{"formula": "BaZrN2", "sg": "P4/nmm", "case": "(001) surface", "xc": "PET-MAD, on structures that it relaxed and DFT didn't", "remark": "on (001)", "dissociative adsorption barrier of gas-phase H2O (MLIP, on MLIP-relaxed structures) [eV]": 0.00}